NiWF6 (space group No. 148) was studied in PBEsol+SOC, where its magnetic moment equals 0.14 μB per formula unit. PuRuB2 (space group Pnma) was studied in DFT (PBE), where its magnetic moment equals 4.34 μB per formula unit. Mn2Fe3Ga (space group No. 164) was studied in r2SCAN meta-GGA, where its magnetic moment equals 0.00 μB per formula unit. Within PBEsol+SOC, Ti2CuPd5 (space group No. 139) (remark: other calculations of this phase find no net moment) is found to have a magnetic moment of 1.09 μB per formula unit. LiNi3AlO5 (space group C2/m) was studied in r²SCAN+U, where its magnetic moment equals 0.00 μB per formula unit. Within r2SCAN meta-GGA, Na3Np3PuS8 (space group R-3m) is found to have a magnetic moment of 16.00 μB per formula unit. Pd4CoNi4 (space group No. 139) was studied in DFT (PBEsol), where its magnetic moment equals 6.22 μB per formula unit. Within HSE06 hybrid DFT, Co2PtNiAl2 (space group No. 99) (remark: doubtful: the cell isn't fully relaxed; another spin order may be lower) is found to have a magnetic moment of 3.26 μB per formula unit. Within r2SCAN meta-GGA, Mg2ZnS3 (space group No. 9) is found to have a magnetic moment of 0.00 μB per formula unit. (N3S4)(Br3) (space group No. 11) was studied in r²SCAN+D4, where its magnetic moment equals 0.00 μB per formula unit. CsRu(AsO4)2 (space group C2/m) was studied in r2SCAN meta-GGA, where its magnetic moment equals 0.00 μB per formula unit. Within r2SCAN meta-GGA, BaMg2S3 (space group No. 36) is found to have a magnetic moment of 0.00 μB per formula unit. Within r²SCAN+U, BaAgNiF6 (space group No. 5) is found to have a magnetic moment of 0.00 μB per formula unit. La2TeO6 (space group P2/c) was studied in r2SCAN meta-GGA, where its magnetic moment equals 0.00 μB per formula unit. ScNiC2 (space group No. 129) was studied in r2SCAN meta-GGA, where its magnetic moment equals 0.00 μB per formula unit. ScTiIrO6 (space group No. 163) was studied in r2SCAN meta-GGA, where its magnetic moment equals 0.00 μB per formula unit. CdI2-type VI2 (space group P-3m1) was studied in GAM (remark: other calculations of this phase find no net moment), where its magnetic moment equals 3.0 μB per formula unit. LaNi4Sn2 (space group No. 140) was studied in DFT (PBE), where its magnetic moment equals 0.00 μB per formula unit. CsTaSiS5 (space group No. 2) was studied in HSEsol, where its magnetic moment equals 0.00 μB per formula unit. Within r²SCAN+rVV10, Rb2Be2O3 (space group Immm) is found to have a magnetic moment of 0.00 μB per formula unit. Within OFR2, cubic Laves phase ScCo2 is found to have a magnetic moment of 1.73 μB per formula unit. K2SrBr3Cl (space group No. 58) was studied in r2SCAN meta-GGA, where its magnetic moment equals 0.00 μB per formula unit. WTi2S5Te (space group P3m1) was studied in TASK (remark: another spin order may be lower), where its magnetic moment equals 0.60 μB per formula unit. Within r²SCAN+rVV10, C6H14Cl2FeNO5 (space group No. 2) is found to have a magnetic moment of 0.00 μB per formula unit.